{"compound": "rhombohedral TaNb2Mo3Co7", "space_group": "R3m, no. 160", "method": "r²SCAN", "remark": "doubtful", "conventional cell volume (hexagonal axes, 39 atoms) [Å³]": 521.9, "volume per atom [Å³]": 13.38}
{"compound": "tetragonal Na3SbS4", "method": "GGA-PBE", "unit cell volume (Z = 2) [Å³]": 383.7}
{"compound": "Ba2HfReO6", "space_group": "P4/mmm", "method": "SevenNet-l3i5 (machine-learned potential)", "unit cell volume (10 atoms) [Å³]": 142.1}
{"compound": "monoclinic Zn3GeO4", "space_group": "Cm, no. 8", "method": "rev-vdW-DF2", "unit cell volume (Z = 2) [Å³]": 209.5}
{"compound": "KIrS2", "space_group": "R-3m", "method": "MS-B86bl", "cell volume V (hexagonal axes) [Å³]": 290.0, "number of formula units Z": 3, "volume per atom [Å³]": 24.17}
{"compound": "Sr3GeO5", "space_group": "P-43m", "method": "SevenNet-l3i5 (machine-learned potential)", "unit cell volume [Å³]": 153.3, "number of formula units Z": 1, "volume per atom [Å³]": 17.03}
{"compound": "orthorhombic ordered LaZnAs0.75P0.25", "space_group": "Imm2, no. 44", "method": "r²SCAN", "volume of the conventional unit cell (24 atoms) [Å³]": 531.1, "volume per atom [Å³]": 22.13}
{"compound": "tetragonal Ta3In", "space_group": "P4/mmm, no. 123", "method": "PET-MAD-S 1.6 (machine-learned potential)", "unit cell volume (Z = 1) [Å³]": 74.68}